DFT-HSE06 gives a complex of germanium on the zirconium site and magnesium on the zirconium site in monoclinic ZrO2 (#14) (remark: the host may rearrange around Ge_Zr–Mg_Zr(0)) a metastable acceptor ionization energy (0/-) of 1.88 eV and a metastable (0/-) defect level below the bottom of the conduction band of 3.32 eV.

DFT (LDA) gives orthorhombic Fr2Cs2CuBr3 (#65) (remark: doubtful: it includes the strain energy of another functional's geometry) a mixing energy relative to Fr4CuBr3 and Cs4CuBr3 in the Cmmm structure of -0.857 meV per atom.

r²SCAN+rVV10 predicts that hexagonal WS2 (#187) has a monolayer electron affinity χ of 3.97 eV, an overall nucleus-to-nucleus thickness of the 2D sheet of 3.13 angstrom, a single-layer strain on separation from the parent crystal of 0.0 %, a d_interlayer (bulk) of 6.83 angstrom and a minimum interatomic separation between neighbouring layers of 3.71 angstrom.

DFT-r2SCAN predicts that orthorhombic SrAgAsO4 (#63) has an energy above the convex hull of 37 meV per atom, a cohesive energy Ec of 4.51 eV/atom and a mass per unit volume of 5.22 g cm⁻³.